Y3ZrIr8 (R3m, No. 160); r²SCAN; bulk modulus: 226 GPa
ScInSe3 (R3m, No. 160); PET-OMAD-S+D3(BJ) (machine-learned potential); bulk modulus: 47 GPa